C13H15NO4S (space group P21) by r2SCAN+rVV10 => nearest neighbours (H–N) 1.02 Å, nearest neighbours (C–H) 1.08 Å, nearest neighbours (C–O) 1.21 Å, nearest neighbours (C–N) 1.33 Å, nearest neighbours (C–C) 1.39 Å, nearest neighbours (C–S) 1.66 Å
Ag6Zn5Sn (space group P2/m, no. 10) by r²SCAN => nearest neighbours (Ag–Zn) 2.68 Å, nearest neighbours (Zn–Zn) 2.76 Å, nearest neighbours (Ag–Sn) 2.86 Å